wurtzite GaAs (P63mc) / PBE0@PBE / theoretical band gap E$_{g}$: 1.90 eV [expt.: GaAs (F-43m): band gap = 1.5 eV (0 K)]
RaSi (Cmcm, no. 63) / DFT-r2SCAN / total magnetic moment per atom: 0.00 μ_B/atom
Ga$_{2}$AsN (P$\bar{4}$m2, no. 115) / revPBE+D3(BJ) / mean atomic volume: 16.5 A^3/atom
ZrRuSb (P$\bar{6}$2m, no. 189) / DFT-r2SCAN / mean atomic volume: 18.9 A^3/atom
Nb6RuPd (Pm-3), wavelength: 633, thickness: 10 / DFT-r2SCAN / spectrally averaged (700–1350 nm) volume-normalised absorption of a small nanosphere in water: 2.5 μm² per μm³ / mean interband contribution to Im ε between 800 and 2500 nm: 72.9
Na6MgCH4I8 (F-43m) / DD-r²SCANH with spin-orbit coupling / DD-r²SCANH direct–fundamental gap difference E$_{g}$,dir − E$_{g}$: 0.00 eV
LiTb$_{3}$SnTe$_{3}$ (Pm$\bar{3}$m, no. 221), temperature: 300, doping: 20 / a constant relaxation time in r²SCAN with spin-orbit coupling / CRTA Seebeck coefficient α at an n-type carrier density of 10²⁰ cm⁻³ and 300 K: -58 uV/K / Seebeck coefficient at 300 K and a hole concentration of 10²⁰ cm⁻³ in the constant relaxation time approximation: 26 uV/K
MgC$_{2}$ (I4/mmm, no. 139) / DFT-r2SCAN / mean atomic volume: 12.2 A^3/atom
YHF (R$\bar{3}$m, no. 166) / r²SCAN+rVV10 / formation energy from the elements: -2.37 eV atom⁻¹
TiTc$_{3}$ (Fm$\bar{3}$m, no. 225) / DFT-PBE / D$_{calc}$: 9.63 g/cm^3 / energy relative to competing phases: 49 meV/atom / cohesive energy E$_{c}$: 6.71 eV atom⁻¹ / Fermi-level density of states: 0.80 per eV per atom
TiHfCAs (P3m1) / DFT-PBEsol / min. optical phonon freq. at Γ (imag. as negative): 121.5 cm⁻¹
BeGeN$_{2}$ (Pmc2$_{1}$, no. 26) / a calculation of effective masses (r²SCAN on HSE06's structure, without spin-orbit coupling) / mean hole effective mass m$_{h}$*: 1.03 m₀ / electron density-of-states effective mass: 0.31 m₀ / electron effective mass in the lightest direction: 0.26 m₀ / electron effective mass in the heaviest direction: 0.38 m₀ / CB to CB+1 separation ΔE at the CBM k-point: 1.38 eV / density of states effective mass of holes m$_{dh}$: 1.27 m₀